Calculated properties

1. Na3AgI3Br in #221: DFT (PBEsol) VRH Poisson's ratio 0.308, polycrystalline longitudinal elastic wave velocity v_l 2.925 km s⁻¹, isotropic aggregate V_S 1.540 km s⁻¹, Debye temperature (elastic) 166.2 K
2. LaYPtRh in Amm2: DFT (PBEsol) VRH Poisson's ratio 0.363, polycrystalline longitudinal elastic wave velocity v_l 3.766 km s⁻¹, isotropic aggregate V_S 1.746 km s⁻¹, Debye temperature (elastic) 208.2 K